crystal, symmetry, functional, result
monoclinic RaPtH3, "C2/c, no. 15", r2SCAN meta-GGA, hull distance 44 meV per atom; cohesive energy of the solid 3.42 eV atom⁻¹; electronic density of states at the Fermi level N(EF) 0.14 per eV per atom; bare Sommerfeld coefficient 1.65 mJ/(mol K²); ρ 8.38 g/cc; formation energy per atom including spin-orbit coupling -0.577 eV atom⁻¹
hexagonal YMgSn, "P-62m, no. 189", r2SCAN meta-GGA, hull distance 70 meV per atom; cohesive energy of the solid 3.64 eV atom⁻¹; electronic density of states at the Fermi level N(EF) 0.46 per eV per atom; bare Sommerfeld coefficient 3.24 mJ/(mol K²); ρ 5.04 g/cc; formation energy per atom including spin-orbit coupling -0.610 eV atom⁻¹
monoclinic TmFe2O4, "C2/m, no. 12", r2SCAN+U, hull distance 56 meV per atom; electronic density of states at the Fermi level N(EF) 0.15 per eV per atom; bare Sommerfeld coefficient 2.45 mJ/(mol K²); ρ 6.64 g/cc; total magnetization excluding 4f moments 0.00 μB per formula unit
tetragonal CaPdIn5, "P4/mmm, no. 123", r2SCAN meta-GGA, hull distance 13 meV per atom; cohesive energy of the solid 3.06 eV atom⁻¹; electronic density of states at the Fermi level N(EF) 0.35 per eV per atom; bare Sommerfeld coefficient 5.74 mJ/(mol K²); ρ 7.19 g/cc
tetragonal Sr2AuGa3Ge4, "P-4m2, no. 115", r2SCAN meta-GGA, hull distance 87 meV per atom; cohesive energy of the solid 3.50 eV atom⁻¹; electronic density of states at the Fermi level N(EF) 0.24 per eV per atom; bare Sommerfeld coefficient 5.7 mJ/(mol K²); ρ 6.70 g/cc; formation energy per atom including spin-orbit coupling -0.397 eV atom⁻¹
Y3AuIn2, P4/mmm, r2SCAN meta-GGA, hull distance 29 meV per atom; cohesive energy of the solid 4.14 eV atom⁻¹; electronic density of states at the Fermi level N(EF) 0.54 per eV per atom; bare Sommerfeld coefficient 7.68 mJ/(mol K²); ρ 7.55 g/cc; formation energy per atom including spin-orbit coupling -0.724 eV atom⁻¹
tetragonal Ca2Pd4Ga3Sn, "P-4m2, no. 115", r2SCAN meta-GGA, hull distance 39 meV per atom; cohesive energy of the solid 3.97 eV atom⁻¹; electronic density of states at the Fermi level N(EF) 0.47 per eV per atom; bare Sommerfeld coefficient 11.0 mJ/(mol K²); ρ 7.05 g/cc; formation energy per atom including spin-orbit coupling -0.734 eV atom⁻¹
orthorhombic ErCo3P2, "Pmmn, no. 59", r2SCAN meta-GGA, hull distance 1 meV per atom; electronic density of states at the Fermi level N(EF) 0.43 per eV per atom; bare Sommerfeld coefficient 6.06 mJ/(mol K²); ρ 8.83 g/cc; total magnetization excluding 4f moments 1.1 μB per formula unit
tetragonal LaPd4Cu2, "I4/mmm, no. 139", r2SCAN meta-GGA, hull distance 75 meV per atom; cohesive energy of the solid 4.47 eV atom⁻¹; electronic density of states at the Fermi level N(EF) 0.38 per eV per atom; bare Sommerfeld coefficient 6.23 mJ/(mol K²); ρ 9.92 g/cc
orthorhombic Hf2PdPt5, "Pbam, no. 55", r2SCAN meta-GGA, hull distance 2 meV per atom; cohesive energy of the solid 6.77 eV atom⁻¹; electronic density of states at the Fermi level N(EF) 0.06 per eV per atom; bare Sommerfeld coefficient 1.12 mJ/(mol K²); ρ 18.63 g/cc; formation energy per atom including spin-orbit coupling -1.091 eV atom⁻¹
tetragonal Ba5Zn4In, "P4/mmm, no. 123", r2SCAN meta-GGA, hull distance 50 meV per atom; cohesive energy of the solid 2.08 eV atom⁻¹; electronic density of states at the Fermi level N(EF) 0.68 per eV per atom; bare Sommerfeld coefficient 16.0 mJ/(mol K²); ρ 5.07 g/cc
tetragonal CuGe2SiP4, "I-42m, no. 121", r2SCAN meta-GGA, hull distance 68 meV per atom; cohesive energy of the solid 3.83 eV atom⁻¹; electronic density of states at the Fermi level N(EF) 0.36 per eV per atom; bare Sommerfeld coefficient 6.80 mJ/(mol K²); ρ 3.92 g/cc
hexagonal LaY3, "P-6m2, no. 187", r2SCAN meta-GGA, hull distance 29 meV per atom; cohesive energy of the solid 4.04 eV atom⁻¹; electronic density of states at the Fermi level N(EF) 1.21 per eV per atom; bare Sommerfeld coefficient 11.40 mJ/(mol K²); ρ 4.83 g/cc
tetragonal Sc2ZrPtO, "P4/mmm, no. 123", r2SCAN meta-GGA, hull distance 118 meV per atom; cohesive energy of the solid 6.23 eV atom⁻¹; electronic density of states at the Fermi level N(EF) 0.75 per eV per atom; bare Sommerfeld coefficient 8.90 mJ/(mol K²); ρ 7.99 g/cc; formation energy per atom including spin-orbit coupling -1.775 eV atom⁻¹
monoclinic La4Au5Zn3, "Pm, no. 6", r2SCAN meta-GGA, hull distance 7 meV per atom; cohesive energy of the solid 3.88 eV atom⁻¹; electronic density of states at the Fermi level N(EF) 0.63 per eV per atom; bare Sommerfeld coefficient 17.9 mJ/(mol K²); ρ 10.36 g/cc; formation energy per atom including spin-orbit coupling -0.797 eV atom⁻¹
orthorhombic Nb5Al, "Cmmm, no. 65", r2SCAN meta-GGA, hull distance 43 meV per atom; cohesive energy of the solid 6.09 eV atom⁻¹; electronic density of states at the Fermi level N(EF) 0.84 per eV per atom; bare Sommerfeld coefficient 11.94 mJ/(mol K²); ρ 7.71 g/cc
rhombohedral Li4Ce3ZrSe8, "R-3m, no. 166", r2SCAN meta-GGA, hull distance 45 meV per atom; cohesive energy of the solid 4.55 eV atom⁻¹; electronic density of states at the Fermi level N(EF) 0.21 per eV per atom; bare Sommerfeld coefficient 7.8 mJ/(mol K²); ρ 5.02 g/cc
tetragonal Ir3PdGa4, "P4/mmm, no. 123", r2SCAN meta-GGA, hull distance 58 meV per atom; cohesive energy of the solid 5.04 eV atom⁻¹; electronic density of states at the Fermi level N(EF) 0.39 per eV per atom; bare Sommerfeld coefficient 7.36 mJ/(mol K²); ρ 14.25 g/cc; formation energy per atom including spin-orbit coupling -0.419 eV atom⁻¹
SrUN2, R-3m, r2SCAN meta-GGA, hull distance 14 meV per atom; cohesive energy of the solid 5.61 eV atom⁻¹; electronic density of states at the Fermi level N(EF) 0.54 per eV per atom; bare Sommerfeld coefficient 5.12 mJ/(mol K²); ρ 8.84 g/cc; formation energy per atom including spin-orbit coupling -1.434 eV atom⁻¹
tetragonal Ca6ZnIn, "I4/mmm, no. 139", r2SCAN meta-GGA, hull distance 44 meV per atom; cohesive energy of the solid 2.26 eV atom⁻¹; electronic density of states at the Fermi level N(EF) 0.65 per eV per atom; bare Sommerfeld coefficient 12.24 mJ/(mol K²); ρ 2.52 g/cc
trigonal ordered Zr0.75Ti0.25As, "P3m1, no. 156", r2SCAN meta-GGA, hull distance 7 meV per atom; cohesive energy of the solid 5.41 eV atom⁻¹; electronic density of states at the Fermi level N(EF) 0.38 per eV per atom; bare Sommerfeld coefficient 1.78 mJ/(mol K²); ρ 6.55 g/cc
hexagonal Ca3Ag3AsP2, "P-62m, no. 189", r2SCAN meta-GGA, hull distance 0.0 meV per atom; cohesive energy of the solid 3.61 eV atom⁻¹; electronic density of states at the Fermi level N(EF) 0.003 per eV per atom; bare Sommerfeld coefficient 0.063 mJ/(mol K²); ρ 5.25 g/cc
La2Ni4GeP3, P4mm, r2SCAN meta-GGA, hull distance 34 meV per atom; cohesive energy of the solid 5.03 eV atom⁻¹; electronic density of states at the Fermi level N(EF) 0.46 per eV per atom; bare Sommerfeld coefficient 10.8 mJ/(mol K²); ρ 7.08 g/cc
monoclinic Ni3Cu4Au2, "C2/m, no. 12", r2SCAN meta-GGA, hull distance 73 meV per atom; cohesive energy of the solid 4.00 eV atom⁻¹; electronic density of states at the Fermi level N(EF) 0.53 per eV per atom; bare Sommerfeld coefficient 11.34 mJ/(mol K²); ρ 12.21 g/cc; formation energy per atom including spin-orbit coupling 0.027 eV atom⁻¹
trigonal Y2AgAu3, "P-3m1, no. 164", r2SCAN meta-GGA, hull distance 58 meV per atom; cohesive energy of the solid 4.29 eV atom⁻¹; electronic density of states at the Fermi level N(EF) 0.54 per eV per atom; bare Sommerfeld coefficient 7.68 mJ/(mol K²); ρ 11.41 g/cc; formation energy per atom including spin-orbit coupling -0.742 eV atom⁻¹
cubic Ti3Si, "Pm-3m, no. 221", r2SCAN meta-GGA, hull distance 97 meV per atom; cohesive energy of the solid 5.12 eV atom⁻¹; electronic density of states at the Fermi level N(EF) 0.84 per eV per atom; bare Sommerfeld coefficient 7.96 mJ/(mol K²); ρ 4.59 g/cc
tetragonal CrNi12In3, "P4/mmm, no. 123", r2SCAN meta-GGA, hull distance 59 meV per atom; cohesive energy of the solid 4.18 eV atom⁻¹; electronic density of states at the Fermi level N(EF) 0.81 per eV per atom; bare Sommerfeld coefficient 30.4 mJ/(mol K²); ρ 9.37 g/cc
hexagonal Y8AuIn3, "P6_3mc, no. 186", r2SCAN meta-GGA, hull distance 3 meV per atom; cohesive energy of the solid 4.18 eV atom⁻¹; electronic density of states at the Fermi level N(EF) 0.76 per eV per atom; bare Sommerfeld coefficient 21.5 mJ/(mol K²); ρ 6.16 g/cc; formation energy per atom including spin-orbit coupling -0.556 eV atom⁻¹
BaAu2Si, I-42d, r2SCAN meta-GGA, hull distance 86 meV per atom; cohesive energy of the solid 3.95 eV atom⁻¹; electronic density of states at the Fermi level N(EF) 0.08 per eV per atom; bare Sommerfeld coefficient 0.80 mJ/(mol K²); ρ 7.96 g/cc; formation energy per atom including spin-orbit coupling -0.578 eV atom⁻¹
cubic Ti4Ru7Ge6, "Im-3m, no. 229", r2SCAN meta-GGA, hull distance 162 meV per atom; cohesive energy of the solid 5.57 eV atom⁻¹; electronic density of states at the Fermi level N(EF) 0.10 per eV per atom; bare Sommerfeld coefficient 4.1 mJ/(mol K²); ρ 8.80 g/cc
CsRb2Pa3S8, Cm, r2SCAN+rVV10, hull distance 106 meV per atom; cohesive energy of the solid 5.14 eV atom⁻¹; electronic density of states at the Fermi level N(EF) 0.38 per eV per atom; bare Sommerfeld coefficient 12.7 mJ/(mol K²); ρ 4.42 g/cc; formation energy per atom including spin-orbit coupling -1.751 eV atom⁻¹
K3NpV2Se6, C2/m, r2SCAN+rVV10, hull distance 6 meV per atom; cohesive energy of the solid 4.20 eV atom⁻¹; electronic density of states at the Fermi level N(EF) 0.61 per eV per atom; bare Sommerfeld coefficient 17.3 mJ/(mol K²); ρ 5.06 g/cc; formation energy per atom including spin-orbit coupling -1.385 eV atom⁻¹